First-principles data

evGW@r2SCAN predicts that cubic SrTiO3 [Pm-3m, no. 221] (ε_biax = +2.4% in the (111) plane) has a computed band gap of 4.03 eV. In experiments on unstrained SrTiO3 (Pm-3m), the band gap is 3.2 eV (bulk). HSE06 predicts that rhombohedral CdBe4S2Se3 [R3m, no. 160] has a computed band gap of 3.15 eV.